First-principles data

| Crystal | Space group | Functional | Remark | Result |
|---|---|---|---|---|
| Mg$_{2}$Sr$_{13}$ | P$\bar{1}$, No. 2 | r²SCAN | - | unit-cell volume (Z = 1) 775.9 Å³ |
| ordered Cs$_{1.5}$Rb$_{1.5}$OBr | Fmmm, No. 69 | GGA-PBE | - | unit cell volume 1512 Å³; number of atoms in the cell 40; volume per atom 37.79 Å³ |
| ordered Mg$_{0.8}$Hg$_{0.2}$S$_{0.2}$Se$_{0.8}$ | Cm, No. 8 | PET-OMAD-S (machine-learned potential) | - | unit cell volume 518.5 Å³; number of atoms in the cell 20 |
| PdMgO$_{3}$ | R3c, No. 161 | r²SCAN | - | volume of the unit cell (hexagonal axes) 310.2 Å³; number of formula units Z 6; volume per atom 10.34 Å³ |
| Na$_{3}$SbO$_{4}$ (sodium orthoantimonate) | P$\bar{4}$3n, No. 218 | r²SCAN | - | unit cell volume 237.6 Å³; number of atoms in the cell 16 |
| CoMn$_{2}$Ge | F$\bar{4}$3m, No. 216 | r²SCAN | doubtful: the run may have ended in a false, metastable or unconverged electronic or spin state | volume of the conventional unit cell (16 atoms) 210.7 Å³ |
| Cs$_{2}$Ga$_{2}$TaO$_{9}$As | P2$_{1}$/m, No. 11 | r²SCAN | - | unit cell volume 492.3 Å³; number of atoms in the cell 30; volume per atom 16.41 Å³ |
| Si$_{2}$GeSn | P3m1, No. 156 | r²SCAN | - | unit cell volume 193.6 Å³; number of formula units Z 2 |
| Li3Pm2SmS6 | C2/m | r²SCAN | - | cell volume (Z = 2) 520.8 Å³ |
| Ge$_{2}$Si$_{5}$C | Cm, No. 8 | PET-OMat-S (machine-learned potential) | - | unit-cell volume 308.2 Å³; number of formula units Z 2 |
| rhombohedral perovskite potassium niobate | - | r²SCAN | - | cell volume V (hexagonal axes, Z = 3) 195.2 Å³ |
| SnAg$_{2}$BaS$_{4}$ | I222, No. 23 | HSE | - | unit cell volume (16 atoms) 410.2 Å³ |
| PtNi$_{3}$Si$_{4}$ | Pm, No. 6 | PET-OMAD-S (machine-learned potential) | - | unit cell volume 101.0 Å³; number of atoms in the cell 8; volume per atom 12.62 Å³ |
| Hg$_{3}$PO$_{4}$I | P2$_{1}$3, No. 198 | GGA-PBE | - | volume of the conventional unit cell (Z = 4) 613.1 Å³ |
| SiSn | Ama2 | PET-MAD-S 1.6 (machine-learned potential) | - | volume of the conventional unit cell 436.0 Å³; number of formula units Z 8 |
| Na$_{2}$CsSbSeS$_{3}$ | Cm, No. 8 | r²SCAN | - | volume of the unit cell (16 atoms) 494.6 Å³ |
| rhombohedral Lu16Bi15IrO48 | No. 146 | r²SCAN | - | unit cell volume (hexagonal axes) 3595 Å³; number of formula units Z 3 |
| Ti2SSe2Te | P3m1 | rev-vdW-DF2 | - | volume of the conventional unit cell 133.2 Å³; number of atoms in the cell 6; volume per atom 22.20 Å³ |
| Na$_{4}$Rb$_{2}$O$_{3}$ | P$\bar{3}$m1, No. 164 | r²SCAN+U | - | unit cell volume (9 atoms) 171.7 Å³; volume per atom 19.08 Å³ |
| ordered SnPbS$_{0.5}$SeTe$_{0.5}$ | Pmm2, No. 25 | GGA-PBEsol | - | unit cell volume (8 atoms) 227.5 Å³ |
| ordered Mg$_{0.5}$Zn$_{0.5}$O | Cm, No. 8 | PBEsol+D3 | - | unit cell volume (24 atoms) 283.0 Å³ |
| A15 triniobium aluminide | Pm$\bar{3}$n, No. 223 | GGA-PBEsol | - | unit cell volume 135.9 Å³; number of atoms in the cell 8; volume per atom 16.99 Å³ |
| antiperovskite SnCa$_{3}$O | Pm$\bar{3}$m, No. 221 | r²SCANh | - | conventional cell volume (5 atoms) 111.8 Å³ |
| ZnGeN2 | R-3m | GGA-PBEsol | - | cell volume V (hexagonal axes) 114.0 Å³; number of atoms in the cell 12 |
| Ag$_{2}$Se (silver selenide) | Pnma, No. 62 | GGA-PBEsol | - | conventional cell volume 233.0 Å³; number of formula units Z 4 |
| SnWO5 | Cc | GGA-PBEsol | - | unit cell volume (Z = 4) 334.9 Å³ |
| RaGe2Te3Se2 | Fd-3m | r²SCAN+rVV10 | - | unit cell volume (Z = 16) 4269 Å³; volume per atom 33.35 Å³ |
| SbSeS$_{5}$ | P1, No. 1 | r²SCAN+rVV10 | - | unit cell volume 396.2 Å³; number of atoms in the cell 14 |
| alpha-AgF2 | Pbca | r²SCAN+D3(BJ) | - | unit-cell volume 163.2 Å³; number of atoms in the cell 12 |
| Al$_{2}$RbCsS$_{4}$ | C2, No. 5 | r²SCAN+D4 | - | unit cell volume 470.3 Å³; number of formula units Z 2 |
| CsSiBr3 | P21/m | r²SCAN+rVV10 | - | unit-cell volume (10 atoms) 362.0 Å³ |
| CuAu$_{3}$ | I4/mmm, No. 139 | GGA-PBEsol | - | cell volume 125.8 Å³; number of atoms in the cell 8 |